Simulation summary

When In3AlP2As2 [P3m1] is calculated with PET-MAD-S 1.6 (machine-learned potential), the formation energy is -0.4 eV atom⁻¹.

When Eu2PdAuIn4 [Amm2] is calculated with r2SCAN meta-GGA, the Eu spin moment magnitude (with SOC) is 6.79 Bohr magnetons and the total spin magnetic moment with spin-orbit coupling is 14.19 μB per formula unit.